First-principles data

Task: estimate the DFT (r2SCAN) result for Cl on O's site next to N on O's site in monoclinic ZrO2 (space group P21/c).
Answer: metastable (+4/+3) CTL above the VBM 0.43 eV and metastable (+1/0) CTL above the VBM 0.89 eV

Q: What does r2SCAN+rVV10 give for rubidium potassium sodium bromide (RbKNaBr₃) (space group P2₁/m)?
A: The formation energy from the elements is -1.89 eV per atom.

Q: What does DFT (r2SCAN) give for NaCs₂AsF₆ (space group Fm3̄m)?
A: The electron occupation of the 2p subshell per fluorine atom is 5.7 and the DOS-weighted average of E − E_VBM over occupied F 2p states is -3.27 eV.

Task: estimate the MS0 result for PdYGeSi (space group Cmcm) (+1.5% biaxial strain in the (010) plane).
Answer: electronic density of states near the Fermi level (within about 0.2 eV) 0.294 states/eV per atom

Task: estimate the r2SCAN+U result for MnVO₅P (space group P1̄).
Answer: CBM effective mass 12.00 m_e

Q: What does r2SCAN+D3(BJ) give for a (010)-oriented Sn₃Si₆C surface (space group Imm2) (5.9 Å film)?
A: The surface energy σ is 1.20 J/m².

Q: What does DFT (PBEsol) give for calcium yttrium oxide (CaY₂O) (space group R3̄m)?
A: The bulk modulus K is 52 GPa.

Task: estimate the r2SCAN-L result for Pt6CdAl (space group P4/mmm).
Answer: volume per atom 15.8 Å3/atom